DFT results

| formula | symmetry | method | result |
|---|---|---|---|
| cubic YCu$_6$O$_8$Cl | Fm-3m, #225 | DFT-HSE06 | maximum magnitude of the atomic-sphere moment μ(Cu) 0.72 μB |
| Ba4Hf3S10 | I4/mmm | r2SCAN+rVV10 | formation energy per atom -2.19 eV/atom |